Simulation summary

crystal; symmetry; method; directional harmonic mean hole mass ⟨1/m_h*⟩⁻¹ [m0]
boron nitride; F-43m, #216; LDA; 0.526